DFT results

RbFe2As2 in I4/mmm; r²SCAN+rVV10; magnetic polarization J 0.00 T; spin polarization ratio at the Fermi energy (absolute value) 0.0 %
SnNb2Se4 in R-3m; r²SCAN+rVV10 (remark: the magnetic order is undecided); largest atomic magnetic moment 0.06 Bohr magnetons; magnetic polarization J 0.02 T; spin polarization ratio at the Fermi energy (absolute value) 29 %; energy gain of the FM state over the most stable alternative spin configuration 0.4 meV per magnetic atom
LiPt2Be in Fm-3m; PBEsol; ρ$_{ph}$(300 K) along the most conductive axis 2.53 uOhm cm; maximum-to-minimum directional resistivity ratio 1.00; resistivity due to phonon scattering at 77 K, calculated with Ziman's formula 0.36 uOhm cm; temperature coefficient of resistivity (TCR) due to electron-phonon scattering at 300 K 0.399 % per K; electron mean free time in the Drude model at 300 K 32.9 fs; Drude plasma frequency ω$_p$ from PBEsol 7.68 eV
PtPo2 in P-3m1; anisotropic Eliashberg theory in PBEsol; superconducting critical temperature T$_c$ (anisotropic Migdal–Eliashberg) 0.1 K
W$_2$BaCs$_2$O$_8$ in R$\bar{3}$m; r²SCAN; magnetic moment 0.0 μ_B/atom
half-Heusler TiCoAs in F-43m; PET-OMat-S+D3(BJ) (machine-learned potential); incompressibility 174 GPa
NaCuP in P63/mmc; r²SCAN+rVV10 (remark: the magnetic order is undecided); magnetic moment 0.1 μ_B/atom
GeSiN$_2$O in Cm, (001)-plane biaxial strain: -3.6%, cell clamped out of plane; GW (G0W0@PBEsol); theoretical E$_g$ (direct) 6.908 eV